Calculated properties

* hexagonal GdInO3: Boltzmann equation in r2SCAN (remark: without scattering by spins) ratio of maximum to minimum directional lattice thermal conductivity at 300 K from the Boltzmann transport equation with the r2SCAN functional 1.13, smallest principal value of the lattice thermal conductivity tensor at 300 K from the Boltzmann transport equation with r²SCAN 11.59 W m⁻¹ K⁻¹, isotropic average of the lattice thermal conductivity tensor at 300 K (Boltzmann transport, r2SCAN meta-GGA) 12.11 W m⁻¹ K⁻¹
* Ag2FeSnS4 (I-4): Boltzmann equation in r2SCAN (remark: without scattering by spins) ratio of maximum to minimum directional lattice thermal conductivity at 300 K from the Boltzmann transport equation with the r2SCAN functional 1.01, smallest principal value of the lattice thermal conductivity tensor at 300 K from the Boltzmann transport equation with r²SCAN 1.02 W m⁻¹ K⁻¹, isotropic average of the lattice thermal conductivity tensor at 300 K (Boltzmann transport, r2SCAN meta-GGA) 1.02 W m⁻¹ K⁻¹